Calculated properties

Within DFT (r2SCAN), hexagonal InPt2Ho in P63/mmc is found to have an In 5p orbital occupancy per atom of 2.1 and a barycentre of the filled part of the In 5p band referenced to the Fermi energy of -3.57 eV.

Within r2SCAN+rVV10, monoclinic C16H16N2 in P21/c is found to have an energy above the convex hull of 189 meV atom⁻¹, a cohesive energy of 5.00 eV/atom and a calculated density of 1.24 g/cm^3.